Computed values

[DFT (r2SCAN)] Zn2CoTa2O8 [C2/c]: volume of the conventional unit cell (Z = 4) = 581.9 Å³, volume per atom = 11.19 Å³
[r2SCAN+D3(BJ)] C10H10F6ClN2P [C2/m]: volume of the conventional unit cell (60 atoms) = 678.8 Å³, volume per atom = 11.31 Å³
[PET-OMAD-S (machine-learned potential)] Ag2SnAsS4 [P1]: volume of the conventional unit cell = 155.6 Å³, number of atoms in the cell = 8
[hybrid DFT (HSE06)] ScZn4Zr [P6_3mc]: volume of the conventional unit cell = 203.5 Å³, number of atoms in the cell = 12, volume per atom = 16.96 Å³
[DFT (PBEsol)] GePb3Sn [Cm]: volume of the conventional unit cell (20 atoms) = 711.9 Å³
[AM05] AgAu [R-3m]: volume of the conventional unit cell (hexagonal axes) = 100.7 Å³, number of atoms in the cell = 6
[DFT (r2SCAN)] Na2P3 [Fmmm]: volume of the conventional unit cell = 880.0 Å³, number of formula units Z = 8
[GFN1-xTB (tight binding)] Al2PAs [Pmn21]: volume of the conventional unit cell (8 atoms) = 171.5 Å³
[r2SCANh] BiCa8O38Ta11 [P2]: volume of the conventional unit cell = 796.3 Å³, number of atoms in the cell = 58, volume per atom = 13.73 Å³
[GFN1-xTB (tight binding)] Nb4SSe [Imma] (remark: doubtful: it relaxed to a cell whose proportions differ from the given one's by over 8%): volume of the conventional unit cell = 412.0 Å³, number of formula units Z = 4
[PET-OMat-S (machine-learned potential)] CCrNTi [R3m]: volume of the conventional unit cell (hexagonal axes, Z = 3) = 112.9 Å³
[DFT (r2SCAN)] indium(I) oxide [Pn-3m]: volume of the conventional unit cell (6 atoms) = 127.4 Å³